Simulation summary

r2SCAN+rVV10 gives Cs2Tl2PdSn2Te9 (space group P4/mbm) a unit-cell volume (32 atoms) of 1124 Å³.
DFT (r2SCAN) gives trigonal Ba1 I1 Lu1 O6 (space group P312, #149) a volume of the unit cell of 148.6 Å³, a number of atoms in the cell of 9 and a volume per atom of 16.51 Å³.
r2SCAN+rVV10 gives RbSr2BiO5 (space group P21/c) a unit cell volume of 631.1 Å³ and a number of atoms in the cell of 36.
DFT (LDA) gives trigonal Cd2 F6 Sr1 (space group P-31m, #162) a unit cell volume of 140.7 Å³ and a number of atoms in the cell of 9.